Calculated properties

At the r2SCAN level, ZrFeH3 [Cmcm] shows a V/N of 8.0 Å^3/atom.
At the PBEsol level, Sc2Fe [I4/mcm] shows an electronic density of states near the Fermi level (within about 0.2 eV) of 1.041 states/eV per atom, a G_Hill of 21.97 GPa, a Hill-averaged Young's modulus of 61.14 GPa, a stiffness matrix element C11 of 140.8 GPa, a stiffness matrix element C12 of 79.12 GPa and a stiffness matrix element C13 of 61.62 GPa.